Simulation summary

| Formula | Space group | System | Theory | O adsorption energy (RPBE) [eV] |
|---|---|---|---|---|
| Ta$_4$MoC$_4$ (tantalum molybdenum carbide) | I4/m | (001)-oriented surface | RPBE | -0.875 |